Calculated properties

TaMnCo4 (space group F-43m)
functional: r²SCAN
λ at the reflectance dip: 410 nm
reflectance at the local minimum of the reflection spectrum: 51 %